Simulation summary

Formula, Symmetry, Theory, Remark, Result
LiCuAl₂O₄, I-4, r2SCAN meta-GGA, -, volume of the conventional unit cell (16 atoms) 167.7 Å³
Nb₆AlSb, Pm-3, DFT (PBEsol), -, cell volume (Z = 1) 140.2 Å³
TaNbW2, Fm-3m, r2SCAN meta-GGA, -, unit cell volume 268.8 Å³; number of formula units Z 4
Li8GeO6, P63cm, MACE-MPA-0 (machine-learned potential), -, unit-cell volume 292.4 Å³; number of formula units Z 2
TiNbN2, I41/amd, r2SCAN meta-GGA, -, cell volume V 162.2 Å³; number of formula units Z 4; volume per atom 10.14 Å³
InGaAlSb3, P3m1, DFT (PBEsol), -, unit cell volume (Z = 1) 184.9 Å³
PdCu₂Li₂, R-3m, DFT (PBEsol), -, "unit cell volume (hexagonal axes, Z = 3) 181.9 Å³"
GaIn₃As₂Sb₂, P3m1, DFT (PBE), -, volume of the conventional unit cell 251.2 Å³; number of formula units Z 1
LaMn3Ga4O12, Im-3, r²SCAN+U, -, unit cell volume 407.6 Å³; number of atoms in the cell 40
fcc silver, -, DFT (PBE), -, unit cell volume 71.16 Å³; number of atoms in the cell 4; volume per atom 17.79 Å³
Ga₄Al₃As₆Bi, I-4m2, GFN1-xTB (tight binding), -, unit cell volume (28 atoms) 699.4 Å³
CaInSn, P6₃/mmc, HSE06 hybrid DFT, -, unit-cell volume 162.0 Å³; number of formula units Z 2; volume per atom 27.00 Å³
Sn₂GePb₅, Pm, DFT (PBEsol), -, unit cell volume 297.5 Å³; number of formula units Z 1; volume per atom 37.19 Å³
Sc₄GaAlN₆, Amm2, TM, -, unit cell volume 257.9 Å³; number of formula units Z 2
ScY₂GaN₄, Cmmm, HSE06 hybrid DFT, -, unit cell volume (16 atoms) 204.3 Å³
C40 NbSi2, P6422, DFT (PBEsol), -, conventional cell volume (9 atoms) 129.6 Å³
Fe₇Co, P-6m2, DFT (PBEsol), -, unit cell volume (8 atoms) 78.57 Å³
CuAuS₄, P2₁/m, r²SCAN+rVV10, -, unit-cell volume 227.2 Å³; number of atoms in the cell 12; volume per atom 18.93 Å³
SrZn₄Ge, P-6m2, r2SCAN meta-GGA, -, unit-cell volume (Z = 1) 114.1 Å³; volume per atom 19.02 Å³
Pd₂Al, C2/m, r²SCAN+SOC, -, cell volume 173.2 Å³; number of atoms in the cell 12
delafossite LaCuO₂, R-3m, DFT (PBE), -, cell volume (hexagonal axes) 220.5 Å³; number of atoms in the cell 12
Li₂NiTiO₄, Imma, r²SCAN+U, -, unit-cell volume (Z = 4) 284.2 Å³
La₅V₁₄Al₁₂, P-4m2, r2SCAN meta-GGA, -, volume of the unit cell 581.6 Å³; number of formula units Z 1; volume per atom 18.76 Å³
Ca₈Y, I4/mmm, r²SCAN+rVV10, -, conventional cell volume 743.2 Å³; number of atoms in the cell 18
La₂Pt₆Si, R-3m, DFT-LDA, -, cell volume V (hexagonal axes) 482.8 Å³; number of formula units Z 3; volume per atom 17.88 Å³
Sr3Si2As4, C2/c, HSE06 hybrid DFT, -, volume of the unit cell 976.7 Å³; number of atoms in the cell 36
Mo₃N₄, Pbcm, r2SCAN meta-GGA, -, cell volume (28 atoms) 304.4 Å³; volume per atom 10.87 Å³
Sr₄SiGeO₈, Cmmm, AM05, -, unit cell volume (28 atoms) 351.0 Å³
Ca2Al2Te5, P-3m1, MACE-MPA-0+D3(BJ) (machine-learned potential), -, volume of the unit cell 290.6 Å³; number of atoms in the cell 9
β-NaFeO2-type magnesium silicon nitride, -, r2SCAN meta-GGA, -, unit-cell volume 169.6 Å³; number of formula units Z 4; volume per atom 10.60 Å³
In₂TeS, P2₁/m, PET-OMat-S (machine-learned potential), doubtful, unit cell volume 488.7 Å³; number of formula units Z 4
CoFeO2(OH)2, Pm, r²SCAN+rVV10, -, unit cell volume (Z = 1) 67.52 Å³